compound	symmetry	theory	permittivity at 633 nm (ε1)	permittivity at 633 nm (ε2)
Hf6Pd7Al16	Fm-3m	r2SCAN	9.6	21
Ag2HgGeO4	Fmm2	r2SCAN	4.6	1.7
La₃Ni₂Zn₂Si₄	Immm	r2SCAN	3.1	16
HfZrCTe	P-3m1	r2SCAN	-0.03	14
RhIrBi6	P-1	r²SCAN+rVV10	-1.6	32
Ba₂LaAu₆	P6/mmm	r2SCAN	-3.0	10
Zn₅Ga₄Al₂	C2/m	r2SCAN	-39	32
Ni3PtGa4	R3	r2SCAN	6.7	27
TbAu₂Si₂	I4/mmm	r2SCAN	4.5	16
Y₂IrPd₃Ga₄	P-4m2	r2SCAN	-7.1	14
BaSn₃Ge	Cm	r2SCAN	-5.4	23
Pd₅AgAl₆	P2/m	r2SCAN	-5.7	1.6
MgZrGe	Pnma	r2SCAN	4.9	18
Ca3Pt2Ag	P4/mmm	r2SCAN	-16	12
Hf₂MnAl	P4/mmm	r2SCAN	19	28
FeCo₂	P4/mmm	r2SCAN	-1.2	16
La₄Rh₂Ag₅	P2/m	r2SCAN	-3.9	16
ScNbSi₂	P2/c	r2SCAN	3.8	19
ZrSnPo	P4/nmm	r²SCAN+rVV10	15	23
TiTaMoCo	F-43m	r2SCAN	9.5	31
Nb₇Fe₃B₈	P6/mmm	r2SCAN	3.6	22
BaRh₃Cu₂	P6/mmm	r2SCAN	-13	23
ordered TiGa₁.₅Al₁.₅	Pmmm	r2SCAN	5.6	15
Ir₃InB₂	Pmma	r2SCAN	4.9	13